crystal, space group, case, method, remark, result
Fe₃Pt₄Co, "I4/mmm, no. 139", -, PBEsol+DMFT, not the ground state, largest lasting moment of a d shell in the paramagnet 2.654 μB; largest instantaneous moment of a d shell 2.861 μB
GaZnFe₄N₂, "P6̄m2, no. 187", -, PBEsol+DMFT, -, largest lasting moment of a d shell in the paramagnet 1.273 μB; largest instantaneous moment of a d shell 2.144 μB; mass enhancement of the quasiparticles 2.513
Pt₂Mo, "Immm, no. 71", -, PBEsol+DMFT, -, largest lasting moment of a d shell in the paramagnet 0.123 μB; largest instantaneous moment of a d shell 1.786 μB; mass enhancement of the quasiparticles 1.079
MnTlCsCl₄Br₂, "I4̄m2, no. 119", -, PBEsol+DMFT, -, largest lasting moment of a d shell in the paramagnet 3.291 μB; largest instantaneous moment of a d shell 3.499 μB
Al₅CoTa, "P4/mmm, no. 123", -, PBEsol+DMFT, -, largest lasting moment of a d shell in the paramagnet 0.061 μB; largest instantaneous moment of a d shell 1.288 μB; mass enhancement of the quasiparticles 1.050
Ni₂Pd₉Te, "P4/mmm, no. 123", -, PBEsol+DMFT, -, largest lasting moment of a d shell in the paramagnet 0.756 μB; largest instantaneous moment of a d shell 1.044 μB
AlNiCoNb, "P4/nmm, no. 129", -, PBEsol+DMFT, -, largest lasting moment of a d shell in the paramagnet 0.587 μB; largest instantaneous moment of a d shell 1.717 μB; mass enhancement of the quasiparticles 1.832
MnNi5Fe2, I4/mmm, -, PBEsol+DMFT, -, largest lasting moment of a d shell in the paramagnet 3.373 μB; largest instantaneous moment of a d shell 3.565 μB
Ni₄CoFe₂, "R3m, no. 160", -, PBEsol+DMFT, -, largest lasting moment of a d shell in the paramagnet 1.820 μB; largest instantaneous moment of a d shell 2.381 μB
MnSb2, I4/mcm, -, PBEsol+DMFT, -, largest lasting moment of a d shell in the paramagnet 3.217 μB; largest instantaneous moment of a d shell 3.444 μB
BiNiPd₆, "P4/mmm, no. 123", "uniaxial ε_[001] = +2%, ε⊥ = 0", PBEsol+DMFT, -, largest lasting moment of a d shell in the paramagnet 0.821 μB; largest instantaneous moment of a d shell 1.053 μB
AlMo, "Pmma, no. 51", -, PBEsol+DMFT, -, largest lasting moment of a d shell in the paramagnet 0.123 μB; largest instantaneous moment of a d shell 1.743 μB; mass enhancement of the quasiparticles 1.111
Mn₆Ta₃Zr₂Hf, "Cmmm, no. 65", -, PBEsol+DMFT, -, largest lasting moment of a d shell in the paramagnet 0.331 μB; largest instantaneous moment of a d shell 1.869 μB; mass enhancement of the quasiparticles 1.366
TiNbCo5Al, P4/mmm, -, PBEsol+DMFT, -, largest lasting moment of a d shell in the paramagnet 0.437 μB; largest instantaneous moment of a d shell 1.736 μB
MnMoF₅, "C2/c, no. 15", -, PBEsol+DMFT, -, largest lasting moment of a d shell in the paramagnet 4.915 μB; largest instantaneous moment of a d shell 4.923 μB
double perovskite NiMoBa₂O₆, -, -, PBEsol+DMFT, not the ground state, largest lasting moment of a d shell in the paramagnet 1.847 μB; largest instantaneous moment of a d shell 1.898 μB
AlNb₅C₂, "P6̄m2, no. 187", -, PBEsol+DMFT, -, largest lasting moment of a d shell in the paramagnet 0.153 μB; largest instantaneous moment of a d shell 1.778 μB; mass enhancement of the quasiparticles 1.098
ZnAu₆V, "P4/mmm, no. 123", -, PBEsol+DMFT, -, largest lasting moment of a d shell in the paramagnet 3.294 μB; largest instantaneous moment of a d shell 3.465 μB
Fe₉Hf₂Sc, "R3̄m, no. 166", "+4.5% biaxial strain in (0001), no Poisson relaxation", PBEsol+DMFT, -, largest lasting moment of a d shell in the paramagnet 1.513 μB; largest instantaneous moment of a d shell 2.240 μB; mass enhancement of the quasiparticles 2.833
Li₂Pd₅Sb, "I4/mmm, no. 139", cell parameters taken from Pd₅Cu₂Sb, PBEsol+DMFT, -, largest lasting moment of a d shell in the paramagnet 0.019 μB; largest instantaneous moment of a d shell 0.659 μB; mass enhancement of the quasiparticles 1.022
Ta₂WNbSi₄, "Pmm2, no. 25", -, PBEsol+DMFT, -, largest lasting moment of a d shell in the paramagnet 0.078 μB; largest instantaneous moment of a d shell 1.721 μB; mass enhancement of the quasiparticles 1.023
Ti₂ZrSi₂, "P4/mbm, no. 127", -, PBEsol+DMFT, -, largest lasting moment of a d shell in the paramagnet 0.112 μB; largest instantaneous moment of a d shell 1.633 μB; mass enhancement of the quasiparticles 1.111
CrCa₂O₄, "I4/mmm, no. 139", -, PBEsol+DMFT, -, largest lasting moment of a d shell in the paramagnet 1.692 μB; largest instantaneous moment of a d shell 2.253 μB; mass enhancement of the quasiparticles 3.428
Ba3Ti2MoO9, P-3m1, "neutral Ba vacancy (site 1 of 2), 30-atom cell", PBEsol+DMFT, -, largest lasting moment of a d shell in the paramagnet 0.414 μB; largest instantaneous moment of a d shell 1.623 μB
Cd₂RhMg₃, "P4/mmm, no. 123", -, PBEsol+DMFT, -, largest lasting moment of a d shell in the paramagnet 0.042 μB; largest instantaneous moment of a d shell 0.928 μB; mass enhancement of the quasiparticles 1.034
MnAsSe₄, -, two-dimensional (2D) nanosheet, PBEsol+DMFT, -, largest lasting moment of a d shell in the paramagnet 2.557 μB; largest instantaneous moment of a d shell 2.923 μB